Calculated properties

compound & space group & case & functional & result \\
\hline
Sr2AlGeP & P21/m & B on Ge's site & HSE06 hybrid DFT & (0/-) defect level above the top of the valence band 0.38 eV; (0/-) defect level below the bottom of the conduction band 0.30 eV \\
Mg5Au6Al & Immm & - & r2SCAN meta-GGA & imaginary part of the dielectric constant due to interband transitions at 3 eV 3.2; imaginary part of the dielectric constant due to interband transitions at 5 eV 2.8 \\